Computed values

DFT (r2SCAN) predicts that Ta2Mn3Co (R-3m, No. 166) has an average Bader volume of Ta of 15.7 Å3, an average Bader volume of Mn of 12.5 Å3 and an average Bader volume of Co of 13.5 Å3.

DFT (r2SCAN) gives Sr2Rh2Ga (C2/c, No. 15) an electric field gradient V_zz at Ga of -7.31 ×10²¹ V/m², a Ga quadrupolar asymmetry parameter η_Q of 0.81, a Ga quadrupolar coupling constant C_Q (absolute value) of 30.2 MHz and a Ga NQR frequency ν_NQR (highest line) of 16.7 MHz.

DFT (r2SCAN) gives Zr3Cu3O (Fd-3m) a d_NN(Zr–O) of 2.25 Å and a shortest Cu–Cu distance of 2.54 Å.

r²SCAN+rVV10 shifted to the HSE06 gap gives PdCl4 (C2/c, No. 15) a refractive index extrapolated to infinite wavelength of 2.66, an electronic part of the relative permittivity (ε_el) of 7.07, a refractive index at 589 nm of 3.72, a long-wavelength Δn of 0.212, a birefringence value (Δn) at λ = 589 nm of 0.751 and an energy at which direct absorption first reaches 1 per micrometre of 1.92 eV.